Crystal & Space group & Functional & Result \\
\hline
AsPTe3 & C2/m & r2SCAN+rVV10 & conventional cell volume 564.9 Å³; number of atoms in the cell 20 \\
Ba2CePaSb4 & P2/m & r2SCAN+rVV10 & volume of the conventional unit cell (8 atoms) 293.8 Å³; volume per atom 36.73 Å³ \\
InLaN5Sc3 & Imm2 & PET-OMAD-S (machine-learned potential) & unit-cell volume 256.1 Å³; number of atoms in the cell 20 \\
Nb2TaTi & F-43m & BEEF-vdW & unit-cell volume (16 atoms) 286.6 Å³ \\
CoFe3Hf4 & Pmmm & PET-OMat-S (machine-learned potential) & volume of the conventional unit cell 123.7 Å³; number of atoms in the cell 8 \\
C6NbTa4W & P3m1 & PET-OMAD-S (machine-learned potential) & cell volume V (Z = 1) 130.1 Å³ \\
Ge3Si2 & Imma & SCAN+rVV10 & volume of the conventional unit cell 425.8 Å³; number of formula units Z 4 \\
In2Sb2Se3Te3 & R3m & MACE-MPA-0+D3(BJ) (machine-learned potential) & unit-cell volume (hexagonal axes, 30 atoms) 844.5 Å³; volume per atom 28.15 Å³ \\
S3Sb4SeTe4 & P1 & PET-OMAD-S+D3(BJ) (machine-learned potential) & unit-cell volume 306.9 Å³; number of atoms in the cell 12 \\
N3Sc2Y & C2/m & PET-OMAD-S (machine-learned potential) & volume of the conventional unit cell 292.5 Å³; number of formula units Z 4; volume per atom 12.19 Å³ \\
Br2Hg & P-3m1 & PET-OMat-S+D3(BJ) (machine-learned potential) & cell volume V 89.81 Å³; number of atoms in the cell 3 \\
BeGa3LiMg2Te8 & P-4 & r2SCAN & unit cell volume (Z = 1) 459.6 Å³; volume per atom 30.64 Å³ \\
FeW3 & R-3m & SOGGA & volume of the unit cell (hexagonal axes, Z = 3) 174.2 Å³ \\
InSbSi2 & P-3m1 & r2SCAN+rVV10 & cell volume V (Z = 2) 202.4 Å³ \\
AsCl3Sr3 & Pm-3m & r2SCAN+rVV10 & cell volume V 221.8 Å³; number of atoms in the cell 7; volume per atom 31.68 Å³ \\
F6PtZn & R-3m & SevenNet-0 (machine-learned potential) & unit cell volume (hexagonal axes) 470.7 Å³; number of atoms in the cell 24 \\
Cd4Zn2Te3S3 & C2 & LDA & volume of the unit cell (Z = 2) 635.6 Å³ \\
F2FeORb & Cm & r2SCAN+U & cell volume V (30 atoms) 409.2 Å³ \\
Al2As3Ga5Sb4 & R3m & PET-OMAD-S (machine-learned potential) & cell volume (hexagonal axes) 1100 Å³; number of atoms in the cell 42; volume per atom 26.20 Å³ \\
InTe-II & - & PBEsol & volume of the unit cell (Z = 4) 233.4 Å³ \\
MoNbSe & P4/nmm & rev-vdW-DF2 & unit-cell volume 109.8 Å³; number of atoms in the cell 6 \\
HfInPtRh & I-4m2 & PBEsol & unit cell volume (8 atoms) 133.9 Å³ \\
Zn2Ge2PAs3 & C2 & r2SCAN+D3(BJ) & volume of the unit cell 344.0 Å³; number of formula units Z 2 \\
BrCl4INa2S & I4 & PBEsol+D3 & unit-cell volume (18 atoms) 470.4 Å³ \\
F12K2Ni3Tl & R-3m & r2SCAN+U & cell volume V (hexagonal axes) 806.8 Å³; number of atoms in the cell 54 \\
AsGa3In3Sb5 & Cm & PET-OMat-S (machine-learned potential) & unit-cell volume 769.1 Å³; number of formula units Z 2; volume per atom 32.04 Å³ \\
In4Ni4Bi3Sb & P-43m & SOGGA & cell volume (12 atoms) 247.8 Å³ \\
CuGe2SnTe5 & P3m1 & rev-vdW-DF2 & volume of the conventional unit cell 241.6 Å³; number of formula units Z 1 \\
As4GaIn7P4 & Pmm2 & PET-MAD-S 1.6 (machine-learned potential) & conventional cell volume 420.9 Å³; number of atoms in the cell 16 \\
Co2GaNNi & P4/mmm & PBEsol & volume of the unit cell (Z = 1) 50.95 Å³ \\
CsSbSe2 & P2_1/c & optB88-vdW & cell volume 574.7 Å³; number of atoms in the cell 16; volume per atom 35.92 Å³ \\
Ag2MnSn2 & Imma & PBE & volume of the unit cell (Z = 4) 424.8 Å³; volume per atom 21.24 Å³ \\